Computed values

Al2CS (P-3m1) (temperature: 300, mass of: C, mass: 32.0) was studied in Boltzmann equation in r2SCAN+rVV10, with C's mass set to 32, where its mean lattice thermal conductivity at 300 K by the Boltzmann equation in r2SCAN, with one element's mass changed equals 59.23 W/(m K), its lattice thermal conductivity in its best direction at 300 K by the Boltzmann equation in r2SCAN, with one element's mass changed equals 87.15 W/(m K), its lattice thermal conductivity in its worst direction at 300 K by the Boltzmann equation in r2SCAN, with one element's mass changed equals 3.40 W/(m K), its ratio of the best direction's lattice thermal conductivity to the worst's at 300 K by the Boltzmann equation in r2SCAN, with one element's mass changed equals 25.63, its mean lattice thermal conductivity with one isotope of each element at 300 K by the Boltzmann equation in r2SCAN, with one element's mass changed equals 59.88 W/(m K) and its mean width of the phonons, as a share of their frequency, at 300 K by the Boltzmann equation in r2SCAN, with one element's mass changed equals 0.47 %.

Within Boltzmann equation in r2SCAN, with Al's mass set to 128, lanthanum aluminum telluride (La2AlTe) (Cmcm) (temperature: 300, mass of: Al, mass: 128.0) (remark: without scattering by electrons or spins; metallic, and in good metals electrons carry most of the heat; the lattice part leaves out scattering by electrons, so may be too high) is found to have a mean lattice thermal conductivity at 300 K by the Boltzmann equation in r2SCAN, with one element's mass changed of 5.60 W/(m K), a lattice thermal conductivity in its best direction at 300 K by the Boltzmann equation in r2SCAN, with one element's mass changed of 7.47 W/(m K), a lattice thermal conductivity in its worst direction at 300 K by the Boltzmann equation in r2SCAN, with one element's mass changed of 1.94 W/(m K), a ratio of the best direction's lattice thermal conductivity to the worst's at 300 K by the Boltzmann equation in r2SCAN, with one element's mass changed of 3.84, a mean lattice thermal conductivity with one isotope of each element at 300 K by the Boltzmann equation in r2SCAN, with one element's mass changed of 5.65 W/(m K) and a lattice thermal conductivity along a at 300 K by the Boltzmann equation in r2SCAN, with one element's mass changed of 7.39 W/(m K).

Within Boltzmann equation in r2SCAN, with Ca's mass set to 300, Ca2Sn (Pnma) (temperature: 300, mass of: Ca, mass: 300.0) is found to have a mean lattice thermal conductivity at 300 K by the Boltzmann equation in r2SCAN, with one element's mass changed of 0.87 W/(m K), a lattice thermal conductivity in its best direction at 300 K by the Boltzmann equation in r2SCAN, with one element's mass changed of 0.98 W/(m K), a lattice thermal conductivity in its worst direction at 300 K by the Boltzmann equation in r2SCAN, with one element's mass changed of 0.72 W/(m K), a ratio of the best direction's lattice thermal conductivity to the worst's at 300 K by the Boltzmann equation in r2SCAN, with one element's mass changed of 1.35, a mean lattice thermal conductivity with one isotope of each element at 300 K by the Boltzmann equation in r2SCAN, with one element's mass changed of 0.88 W/(m K) and a mean width of the phonons, as a share of their frequency, at 300 K by the Boltzmann equation in r2SCAN, with one element's mass changed of 2.12 %.

LaOI (P4/nmm) (temperature: 300, mass of: I, mass: 79.9) was studied in Boltzmann equation in r2SCAN+rVV10, with I's mass set to 79.9, where its mean lattice thermal conductivity at 300 K by the Boltzmann equation in r2SCAN, with one element's mass changed equals 7.30 W/(m K), its lattice thermal conductivity in its best direction at 300 K by the Boltzmann equation in r2SCAN, with one element's mass changed equals 10.38 W/(m K), its lattice thermal conductivity in its worst direction at 300 K by the Boltzmann equation in r2SCAN, with one element's mass changed equals 1.13 W/(m K), its ratio of the best direction's lattice thermal conductivity to the worst's at 300 K by the Boltzmann equation in r2SCAN, with one element's mass changed equals 9.22, its mean lattice thermal conductivity with one isotope of each element at 300 K by the Boltzmann equation in r2SCAN, with one element's mass changed equals 7.30 W/(m K) and its mean width of the phonons, as a share of their frequency, at 300 K by the Boltzmann equation in r2SCAN, with one element's mass changed equals 1.54 %.

LiMgAlH6 (P321) (temperature: 300, mass of: H, mass: 8.0) was studied in Boltzmann equation in r2SCAN+rVV10, with H's mass set to 8, where its mean lattice thermal conductivity at 300 K by the Boltzmann equation in r2SCAN, with one element's mass changed equals 5.48 W/(m K), its lattice thermal conductivity in its best direction at 300 K by the Boltzmann equation in r2SCAN, with one element's mass changed equals 5.60 W/(m K), its lattice thermal conductivity in its worst direction at 300 K by the Boltzmann equation in r2SCAN, with one element's mass changed equals 5.42 W/(m K), its ratio of the best direction's lattice thermal conductivity to the worst's at 300 K by the Boltzmann equation in r2SCAN, with one element's mass changed equals 1.03, its mean lattice thermal conductivity with one isotope of each element at 300 K by the Boltzmann equation in r2SCAN, with one element's mass changed equals 5.53 W/(m K) and its mean width of the phonons, as a share of their frequency, at 300 K by the Boltzmann equation in r2SCAN, with one element's mass changed equals 1.98 %.

Within Boltzmann equation in r2SCAN+D4, with S's mass set to 127.6, Ge2S3 (C2) (temperature: 300, mass of: S, mass: 127.6) is found to have a mean lattice thermal conductivity at 300 K by the Boltzmann equation in r2SCAN, with one element's mass changed of 1.24 W/(m K), a lattice thermal conductivity in its best direction at 300 K by the Boltzmann equation in r2SCAN, with one element's mass changed of 1.69 W/(m K), a lattice thermal conductivity in its worst direction at 300 K by the Boltzmann equation in r2SCAN, with one element's mass changed of 0.58 W/(m K), a ratio of the best direction's lattice thermal conductivity to the worst's at 300 K by the Boltzmann equation in r2SCAN, with one element's mass changed of 2.92, a mean lattice thermal conductivity with one isotope of each element at 300 K by the Boltzmann equation in r2SCAN, with one element's mass changed of 1.25 W/(m K) and a mean width of the phonons, as a share of their frequency, at 300 K by the Boltzmann equation in r2SCAN, with one element's mass changed of 1.60 %.